First-principles data

crystal, space group, method, result
Zn3P2 (zinc phosphide), #167, vdW-DF2, "conventional cell volume (hexagonal axes, Z = 6) 616.5 Å³; volume per atom 20.55 Å³"
CdCr2B2O7, #31, PBE+U, unit cell volume (24 atoms) 247.4 Å³
Li4Cu2S3, #2, r²SCAN, volume of the unit cell 293.2 Å³; number of atoms in the cell 18
rock salt gallium arsenide, -, r²SCAN, unit cell volume 151.5 Å³; number of atoms in the cell 8
AgZnIn, #129, r²SCAN, volume of the conventional unit cell 115.0 Å³; number of atoms in the cell 6
GaAl3As4, #8, PET-OMAD-S (machine-learned potential), conventional cell volume 365.9 Å³; number of formula units Z 2
CoPt2Cu2, #164, r²SCAN, unit cell volume (Z = 1) 66.29 Å³; volume per atom 13.26 Å³
Al5N2As3, #44, HSE06, cell volume V 336.0 Å³; number of formula units Z 2
MnWMoO6, #7, r²SCAN+U, volume of the conventional unit cell 208.3 Å³; number of formula units Z 2
YZn5, #216, optPBE-vdW, conventional cell volume 431.3 Å³; number of formula units Z 4; volume per atom 17.97 Å³
HgZnCd3STe4, #1, PET-OMat-S+D3(BJ) (machine-learned potential), unit cell volume (10 atoms) 312.1 Å³
TaRhPtZn, #119, r²SCAN, unit cell volume 118.7 Å³; number of formula units Z 2
BaPd2Ge, #59, r²SCAN, unit cell volume 188.9 Å³; number of atoms in the cell 8
K3BaSe2Cl, P4/mmm, PBEsol, cell volume V 265.6 Å³; number of formula units Z 1
Na2LiMoCl6, #146, r²SCAN+U, "unit cell volume (hexagonal axes, Z = 3) 684.6 Å³"
NaPtAuO4, Imma, r²SCAN, volume of the conventional unit cell (28 atoms) 380.5 Å³
IrCuIn2, #123, PBEsol, unit cell volume (4 atoms) 66.16 Å³
BeNi, #166, PBE, "conventional cell volume (hexagonal axes, Z = 3) 53.40 Å³; volume per atom 8.900 Å³"
HfTiNbAu, P4mm, PBEsol, volume of the conventional unit cell 71.10 Å³; number of atoms in the cell 4
CoPtCu, #107, PET-OMat-S (machine-learned potential), unit cell volume (Z = 2) 77.73 Å³
Pb2TiTcO6, #12, HSE06, unit cell volume (20 atoms) 246.2 Å³; volume per atom 12.31 Å³
Ti5Zn2C3, R-3m, r²SCAN, unit cell volume (hexagonal axes) 390.3 Å³; number of atoms in the cell 30
LaBC8, #12, PBE, cell volume 476.0 Å³; number of atoms in the cell 40
FePd4Pt4, #12, EAM (force field), cell volume V 258.3 Å³; number of atoms in the cell 18